r2SCAN+rVV10 run on Ba2ScAlS5 [No. 36] finished: rms displacement of Al along the a axis at 298 K = 0.090 Å, √⟨u_b²⟩ of Al at 298 K = 0.098 Å, r.m.s. amplitude of thermal vibration of Al along the c-axis at T = 298 K = 0.106 Å, rms displacement of S along the a axis at 298 K = 0.093 Å, √⟨u_b²⟩ of S at 298 K = 0.102 Å, r.m.s. amplitude of thermal vibration of S along the c-axis at T = 298 K = 0.104 Å
r²SCAN run on CdRuTeO6 [No. 163] finished: avg. Bader charge (Cd) = 1.45 e, avg. Bader charge (Ru) = 1.91 e, avg. Bader charge (Te) = 3.31 e, avg. Bader charge (O) = -1.11 e
r2SCAN+rVV10 run on SrBiCuTe3 [No. 11] finished: occupied Te 5s band center relative to the valence band maximum = -11.24 eV, Te 5p PDOS per atom integrated over occupied states = 4.8, occupied Te 5p band center relative to the valence band maximum = -2.79 eV
r²SCAN run on half-Heusler hafnium nickel tin finished: average on-site harmonic force constant for hafnium = 186 N/m, average on-site harmonic force constant for nickel = 160 N/m, average on-site harmonic force constant for tin = 181 N/m
r2SCAN+rVV10 run on SbS2 [C2/m] finished: calculated minimum vertical gap between the valence and conduction bands = 0.91 eV, calculated band-gap energy (incl. SOC) = 0.90 eV
r2SCAN+rVV10 run on rhombohedral Ni3C(10-14)/cubic Rb2PtCl6(100) interface finished: shortest interatomic distance across the interface = 2.26 Å, interfacial dipole = 0.61 eV
r2SCAN+U run on Na2CdFeCl6 [P1] finished: electron density-of-states effective mass = 2.7 m_0, effective conduction band density of states (300 K) = 1.1e+20 cm⁻³, energy separation to the next conduction band of the same spin = 0.13 eV, effective hole mass = 40 m_0, valence band DOS mass = 14 m_0, 300 K effective density of valence-band states NV = 1.4e+21 cm⁻³
r2SCAN+rVV10 run on C13H15ClO [No. 2] finished: energy above hull (E_hull) = 155 meV per atom, cohesive energy Ec = 4.78 eV/atom, density ρ = 1.35 g/cm³
r2SCAN+rVV10 run on C28H24CoN18 [No. 2] finished: magnetic moment = 0.0 μB per atom
r²SCAN run on Hf3Ti3In2 [Pmmm] finished: total spin magnetic moment with spin-orbit coupling = 0.79 μB per formula unit
r²SCAN run on iron mononitride [No. 216] finished: density ρ = 5.30 g/cm³, energy relative to competing phases = -106 meV per atom, cohesive energy Ec = 4.88 eV/atom
r²SCAN run on BaNd2Sc2O7 [No. 136] finished: vibrational contribution to the free energy at 50 K = 56 meV per atom, vibrational contribution to the free energy at 100 K = 54 meV per atom, vibrational contribution to the free energy at 200 K = 43 meV per atom, vibrational contribution to the free energy at 298 K = 24 meV per atom, vibrational contribution to the free energy at 600 K = -73 meV per atom, vibrational contribution to the free energy at 1000 K = -259 meV per atom